First-principles data

the study of doping limits (r2SCAN, against HSE06's band edges) run on monoclinic Cu2HfO3 (space group Cm, monoclinic) finished: p-type doping limit above the valence-band top = 0.46 eV, n-type doping limit below the conduction-band bottom = 2.28 eV
r²SCAN run on monoclinic CaMg9Pd3 (space group C2/m, monoclinic) finished: elastic constant (C44) = 44.0 GPa, elastic constant (C55) = 16.4 GPa, elastic constant (C66) = 22.6 GPa, elastic constant (C15) = 2.4 GPa, elastic constant (C25) = -6.8 GPa, elastic constant (C35) = 0.2 GPa
r²SCAN run on trigonal Mg6PdPt2 (space group P-3m1, trigonal) finished: reflectance (450 nm) = 58 %, reflectance (550 nm) = 56 %, reflectance (633 nm) = 65 %, reflectance (650 nm) = 68 %
r²SCAN run on monoclinic Ca2AuGe (space group P21/m, monoclinic) finished: absorption of a small sphere in water (400 to 700 nm) = 25 μm²/μm³, absorption of a small sphere in water (700 to 1350 nm) = 4.9 μm²/μm³